Simulation summary

Q: What does r²SCAN give for V4C3 [Cmmm]?
A: The Drude plasma energy ħΩ_p is 3.90 eV, the Fermi velocity vF (rms) is 3.05 ×10⁵ m/s, the interconnect figure of merit ρλ is 10.6 ×10⁻¹⁶ Ω m², the lowest plasma frequency ωp is 3.09 eV, the maximum plasma frequency is 4.71 eV and the ρλ product along the best axis is 7.40 ×10⁻¹⁶ Ω m².

Task: estimate the r²SCAN result for Ca2MgCu4Si3 [P-4m2].
Answer: imaginary part of the dielectric constant due to interband transitions at 3 eV 11 and imaginary part of the dielectric constant due to interband transitions at 5 eV 6.4

Task: estimate the r²SCAN result for V4CAs2N [P-3m1].
Answer: density of electronic states at εF 0.66 per eV per atom

Q: What does r2SCAN+U give for SnNbMoO6 [P42nm] (at 600 K)?
A: The third-order force as a percentage of the second-order force for classical thermal displacements is 21, the four-phonon share of heat-carrying phonon scattering in per cent is 8 and the coherence contribution to lattice thermal conductivity in percent is 9.

Task: estimate the r2SCAN+rVV10 result for TlSbCl6 [C2/c].
Answer: electron DOS effective mass 9.3 m_0, 300 K effective density of conduction-band states NC 7.1e+20 cm^-3, energy difference between the first and second conduction bands 0.00 eV, mh 6.8 m_0, effective hole mass for density of states calculations 12 m_0 and effective valence band density of states (300 K) 1e+21 cm^-3

Q: What does r²SCAN give for TiFeGe2 [P4/nmm]?
A: The Curie-Weiss temperature θCW is 1680 K.

Task: estimate the BEEF-vdW result for Nb5Cu3 [P4/mmm] (at the lattice parameters of Zr5Cu3).
Answer: average DOS within approximately ±0.2 eV of the Fermi level 1.475 states/eV per atom

Q: What does r²SCAN give for MnNi15Al4 [P4/mmm]?
A: The Bader partial charge averaged over Mn sites is 0.69 e, the Bader partial charge averaged over Ni sites is -0.59 e and the Bader partial charge averaged over Al sites is 2.05 e.

Q: What does r²SCAN give for LaAuGa6 [P4/mmm] (+2% biaxial strain parallel to (100))?
A: The frequency of the lowest Γ-point optical mode (negative values denote imaginary frequencies) is 48.65 cm^-1.

Q: What does HSE06 + spin-orbit coupling give for electrons in CaAl2O4 [P63]?
A: The absolute Seebeck coefficient S(T = 900 K) at doping level N = 1e+18 cm⁻³ is -531 uV/K, the absolute Seebeck coefficient S(T = 900 K) at doping level N = 1e+19 cm⁻³ is -334 uV/K and the absolute Seebeck coefficient S(T = 900 K) at doping level N = 1e+20 cm⁻³ is -153 uV/K.

Q: What does r²SCAN give for NiCu4Au5 [P4/mmm]?
A: The real dielectric function ε1(633 nm) is -11 and the imaginary relative permittivity (2nk) at 633 nm is 11.

Task: estimate the HSE06 result for CsLi2Cl2F [Cmcm].
Answer: calculated minimum direct energy gap 6.83 eV and calculated band-gap energy (incl. SOC) 6.80 eV

Task: estimate the r²SCAN result for Na2CaIrO4 [P2/m].
Answer: mean atomic volume 12.0 Å³ per atom

Q: What does r²SCAN give for Sr2Mg4Sn3Bi [P-4m2]?
A: The Sr 4d partial density of states at the Fermi level per eV per Sr atom is 0.045, the Sn 5s partial density of states at the Fermi level per eV per Sn atom is 0.012, the Sn 5p partial density of states at the Fermi level per eV per Sn atom is 0.19, the Bi 6s partial density of states at the Fermi level per eV per Bi atom is 0.035 and the Bi 6p partial density of states at the Fermi level per eV per Bi atom is 0.22.

Task: estimate the r²SCAN result for As_Si–P_C in 4H-silicon carbide (remark: As_Si–P_C(0) can rearrange into a lower defect).
Answer: metastable (+1/0) thermodynamic transition level above the valence band edge 2.07 eV

Q: What does PET-OMat-S (machine-learned potential) give for Sr2AuCuP2 [P-6m2] (at the lattice parameters of Sr2NiCuP2)?
A: The modulus of rigidity (Hill average) is 48.08 GPa, the Young's modulus (Voigt–Reuss–Hill average) is 123.8 GPa, the second-order elastic constant C11 is 193.5 GPa, the second-order elastic constant C12 is 82.33 GPa, the second-order elastic constant C13 is 57.69 GPa and the second-order elastic constant C33 is 121.7 GPa.

Q: What does HSE06 give for CsVBr3 [P6_3/mmc]?
A: The calculated band gap is 4.09 eV.

Q: What does r2SCAN with HSE06 band edges give for N_O in Dy2OS2 [P2_1/c] (remark: 4f levels left out)?
A: The (+3/+2) thermodynamic transition level above the valence band edge is 0.13 eV, the (+3/+2) thermodynamic transition level below the conduction band edge is 3.41 eV, the (+2/+1) thermodynamic transition level above the valence band edge is 0.36 eV, the (+2/+1) thermodynamic transition level below the conduction band edge is 3.18 eV, the (+1/−1) thermodynamic transition level above the valence band edge is 0.87 eV and the (+1/−1) thermodynamic transition level below the conduction band edge is 2.68 eV.

Task: estimate the r²SCAN result for a (12-32) slab of Hf6WO6N6 [R-3].
Answer: surface energy 1.66 J/m^2

Task: estimate the r2SCAN+rVV10 result for silver metaborate [C2/c].
Answer: elastic constant C46 2.9 GPa

In experiments on WSi2 (I4/mmm), the formation enthalpy is -22.4 kcal/mol (298 K).
Task: estimate the PBEsol result for WSi2 [C2/m].
Answer: formation energy -0.41 eV per atom

Task: estimate the r²SCAN result for double perovskite Gd2ZnTiO6.
Answer: Bader partial charge averaged over Gd sites 2.17 e, Bader partial charge averaged over Zn sites 1.36 e, Bader partial charge averaged over Ti sites 2.31 e and Bader partial charge averaged over O sites -1.33 e

Experimentally, Mo3Ga (Pm-3n) has a superconducting temperature of 0.76 K (A15).
Task: estimate the r²SCAN result for A15 Mo3Ga.
Answer: dimensionless electron–phonon coupling (EPC) strength λ 0.42, partial λ of the lowest three phonon branches relative to λ_tot 11 %, SC transition temperature (Tc) 0.68 K, Tc^aniso 0.70 K, Tc (McMillan) 0.75 K and Allen-Dynes superconducting critical temperature 0.76 K

Task: estimate the r2SCAN+U result for Sr3TiV2O9 [C2].
Answer: pressure coefficient of the band gap dE_g/dP -25.4 meV/GPa, calculated dE_g/d ln V 4.45 eV, calculated volume deformation potential of the minimum direct band gap 3.97 eV, normalized volume derivative of the magnetic moment, (V/M)(dM/dV) 0.85 and bulk modulus under hydrostatic loading 175 GPa

Q: What does r²SCAN give for La4RhIn3 [P4/mmm]?
A: The mean Bader atomic volume of lanthanum is 24.8 Å3, the mean Bader atomic volume of rhodium is 26.5 Å3 and the mean Bader atomic volume of indium is 34.7 Å3.

Task: estimate the r²SCAN result for InB3O6 [Ibam].
Answer: ρ_calc 4.37 g cm⁻³, ΔE vs. competing phases 91 meV per atom and cohesive energy Ec 6.13 eV per atom

Task: estimate the r²SCAN result for Nb2(PO4)3 [C2/c].
Answer: magnetic ordering (Curie) temperature 78 K, mean-field critical temperature 162 K, Curie-Weiss temperature θCW 162 K and bandwidth of spin-wave excitations 325 meV

Q: What does r2SCAN+rVV10 give for C18H20Cl6N2Si2 [P-1]?
A: The elastic constant C44 is 7.9 GPa, the elastic constant C55 is 9.2 GPa, the elastic constant C66 is 6.4 GPa, the elastic constant C14 is -3.3 GPa, the elastic constant C15 is 1.2 GPa and the elastic constant C16 is -0.3 GPa.

Task: estimate the r²SCAN result for Ca2La2Pt3 [R-3m].
Answer: formation energy -0.99 eV per atom

Task: estimate the PBEsol+DMFT result for a sheet of ZrV2Te6 [C2/m] (thickness 1 layer).
Answer: largest long-lived d-shell local moment in the paramagnetic state 1.433 μ_B, largest instantaneous d-shell magnetic moment 2.262 μ_B and quasiparticle mass enhancement 1/Z 2.440

Task: estimate the HSE06 result for TlCaVBr6 [C2/c].
Answer: max abs(m) in V atomic spheres 1.85 μ_B

Task: estimate the r2SCAN with HSE06 band edges result for V_F in LiCaTmF6 [P4_2nm] (on the 4c site with fractional coordinates (0.2, 0.2, 0.51)) (remark: further charges may be stable; 4f levels left out).
Answer: (+1/0) thermodynamic transition level above the valence band edge 7.59 eV, (+1/0) thermodynamic transition level below the conduction band edge 1.66 eV, (0/−1) thermodynamic transition level above the valence band edge 8.34 eV and (0/−1) thermodynamic transition level below the conduction band edge 0.91 eV